Calculated properties

DFT (r2SCAN) run on La3Ga2AlO9 (P-3m1) finished: single-crystal elastic constant C11 = 376 GPa, single-crystal elastic constant C12 = 123 GPa, single-crystal elastic constant C13 = 113 GPa, single-crystal elastic constant C33 = 384 GPa, single-crystal elastic constant C44 = 116 GPa, single-crystal elastic constant C14 = 12.4 GPa
r2SCAN+U run on Cr₂O₇Si₂ (C2/m) finished: conduction-band effective mass at 22° from the normal to the (001) plane = 1.9 m0, electron effective mass along the b axis = 2.2 m0, effective mass of electrons at an angle of 11° to [101̄] = 23 m0
PET-OMat-S (machine-learned potential) run on Cd₃HgSe₂Te₂ (P3m1) finished: C44 = 12.60 GPa, Poisson's ratio (Hill) = 0.336, polycrystalline longitudinal elastic wave velocity vl = 3.087 km/s, shear sound speed (polycrystalline) = 1.534 km/s, elastic Debye temperature θD = 159.4 K
PBEsol+D3(BJ) run on BrClH₂K₄O₂ (Pm) (remark: doubtful) finished: reciprocal of the direction-averaged inverse hole effective mass = 2.542 m0
DFT (r2SCAN) run on Ni2CuIn2 (P-3m1) finished: lattice parameter along the a axis = 4.149 Å, lattice parameter c = 5.302 Å, density ρ = 8.624 g/cm^3, average nearest-neighbor distance = 2.521 Å, shortest center-to-vertex distance in the Cu coordination polyhedron = 2.509 Å, distance from copper to the furthest atom in its first coordination sphere = 2.509 Å
DFT (r2SCAN) run on HfNb3Al2C2 (P3m1) finished: shear modulus G = 121 GPa, Young's modulus of elasticity = 294 GPa, Poisson ratio (ν) = 0.22, density ρ = 7.42 g/cm^3, hydrostatic bulk modulus = 175 GPa, universal anisotropy index A^U = 0.09
hybrid DFT (HSE06) run on HfRe₂S₃Se₂Te (Cm), (001) biaxial strain, ε = -0.8% finished: calculated minimum direct band gap = 1.480 eV
DFT (r2SCAN) run on H₁₀K₄Mg₃ (I4/mmm) finished: in-plane electron effective mass m*ab = 0.54 m0
DFT (r2SCAN) run on Ac₂H₄S₂Sr (I4/mmm), T/K = 600 finished: third- to second-order force ratio F3/F2 in percent at classical thermal displacements = 24, percentage share of four-phonon interactions in the scattering of heat-conducting phonons = 10, off-diagonal contribution to lattice thermal conductivity in percent = 7
DFT (r2SCAN) run on Cl₅O₆Si₂Sm₃ (C2/m) (remark: has imaginary modes) finished: maximum imaginary frequency in the phonon spectrum (given as negative) = -99 cm-1, ω_max = 1141 cm-1, frequency of the uppermost LO branch as q → 0 = 1141 cm-1
r2SCAN+rVV10 run on Na3W2O7 (P21/c) finished: density ρ = 6.36 g/cm^3, formation energy ΔEcp relative to the most competing phases = 41 meV/atom, cohesive energy = 5.65 eV per atom, N(EF) = 0.13 per eV per atom
r2SCAN+rVV10 run on a-Si₀.₉₅Sr₀.₀₅O₀.₀₉N₁.₂₄ (remark: a learned potential made the glass) finished: density ρ = 3.10 g/cm^3
DFT (r2SCAN) run on ScPdAu4 (C2/m) finished: single-crystal elastic constant C44 = 33.3 GPa, single-crystal elastic constant C55 = 44.4 GPa, single-crystal elastic constant C66 = 38.3 GPa, single-crystal elastic constant C15 = 17.9 GPa, single-crystal elastic constant C25 = -14.9 GPa, single-crystal elastic constant C35 = 7.2 GPa
r2SCAN+U shifted to the HSE06 gap run on wattersite CrHg₅O₆ finished: calculated absorption onset relative to the band gap = 0.41 eV, lowest photon energy with direct absorption coefficient α_dir ≥ 10 μm⁻¹ = 2.91 eV, direct contribution to the absorption coefficient at 589 nm = 0.00 per μm, ideal solar cell efficiency for a 0.5 μm thick absorber with direct absorption only = 11.7 %
DFT (r2SCAN) run on Cl₆GeNa₂Sn (R3), fixed Na₂SnGeBr₆ cell finished: wavenumber of the lowest-lying optical phonon at the Brillouin zone centre (negative if imaginary) = 24.29 cm-1
r2SCAN+rVV10 run on Ba3Bi2Te2S4 (R-3m) finished: depth of the monolayer conduction band minimum below the vacuum level = 4.54 eV, vertical distance between the top and bottom atoms of a layer = 18.11 Å, strain ε of the layer when freed from the bulk = -0.2 %, bulk interlayer spacing = 21.11 Å, d_min (interlayer, atom to atom) = 3.97 Å
r2SCAN+rVV10 with HSE06 band edges run on Sb₂Te₃ (0001) [R3̄m] on Pd₃P₂S₈ (0001) [P3̄m1] finished: valence band offset (Sb₂Te₃ relative to Pd₃P₂S₈) = 2.03 eV, conduction band offset (Sb₂Te₃ relative to Pd₃P₂S₈) = -0.282 eV
r2SCAN shifted to the HSE06 gap run on FeHf₂PtSb₂ (I4̄2d) finished: calculated absorption onset relative to the band gap = 0.41 eV, lowest photon energy with direct absorption coefficient α_dir ≥ 10 μm⁻¹ = 2.22 eV, direct contribution to the absorption coefficient at 589 nm = 1.4 per μm, ideal solar cell efficiency for a 0.5 μm thick absorber with direct absorption only = 16.6 %
DFT (r2SCAN) run on corundum-type In2O3 (R-3c), +1.5% biaxial strain in the (11-20) plane finished: static dielectric constant ε0 = 13
RS-DDH run on LaNbO₆PbZn (R3) finished: calculated minimum direct band gap = 4.683 eV
DFT (r2SCAN) run on Sc2RhCu (Pmma) finished: plasma frequency ωp = 4.55 eV, rms band velocity at the Fermi level = 5.07 ×10⁵ m/s, product of resistivity and mean free path = 12.7 ×10⁻¹⁶ Ω m², minimum plasma frequency = 3.69 eV, maximum plasma energy ħω_p = 5.08 eV, best-axis ρλ = 10.2 ×10⁻¹⁶ Ω m²
r2SCAN+D3(BJ)-ATM run on GaMgSc (P6̄2m), (101̄0) slab, 12.0-Å-thick slab finished: calculated VBM–CBM gap = 0.0 eV
r2SCAN+rVV10 run on Cs4KH3F2 (Immm) finished: principal EFG component Vzz at the K site = -2.17 ×10²¹ V/m², (Vxx − Vyy)/Vzz at the K site = 0.31, K quadrupolar coupling magnitude = 3.17 MHz, highest NQR transition frequency for K = 1.61 MHz, principal EFG component Vzz at the F site = 0.54 ×10²¹ V/m², (Vxx − Vyy)/Vzz at the F site = 0.45
r2SCAN+rVV10 run on indium monosulfide (R3̄m) finished: energy above hull (E_hull) = 18 meV/atom, cohesive energy = 3.55 eV per atom, density ρ = 4.61 g/cm^3; vs experimental value: InS (Pnnm): density 5.18 g/cm³
r2SCAN with HSE06's shift run on amorphous Al54Si26Hf20 oxynitride with 28% N (remark: a learned potential made the glass) finished: calculated Eg (Tauc) = 4.743 eV, refractive index (633 nm) = 1.866
hybrid DFT (HSE06) run on EuO₆Rb₃Sb₂ (P3̄m1) finished: calculated VBM–CBM gap = 2.5 eV
r2SCAN+U run on CoO₅Sn₂ (Cmcm) finished: magnetic transition temperature (MFA) = 44 K, asymptotic Curie temperature = -42 K, energy span of the magnon dispersion = 7.8 meV, maximum spin wave speed c_max = 3.8 km/s
DFT (LDA) run on BiLuO₂Y (Cmmm), superlattice with a 1 + 1 repeat finished: density of states N(E) averaged over approximately EF ± 0.4 eV = 0.114 states/eV per atom
DFT (r2SCAN) run on In₅PrRh (P4/mmm), Se in dilute solid solution (remark: it replaces In) finished: solution enthalpy at the solid solubility limit = 1.94 eV, misfit volume ΔV = 2.4 Å³ per solute atom
hybrid DFT (HSE06) run on Cd₃Hg₂S₂Te₃ (R3m), (112̄0) slab, 6.6-Å-thick slab finished: conduction band minimum below the vacuum level = 3.9 eV
RS-DDH run on K₃S₂Se₂V (Cmm2) finished: calculated VBM–CBM gap = 5.0 eV
DFT (r2SCAN) run on BaCaAmSbO6 (C2/c) finished: NN Sb–O separation = 1.98 Å, NN Am–O separation = 2.25 Å, NN Ca–O separation = 2.39 Å, NN Ba–O separation = 2.70 Å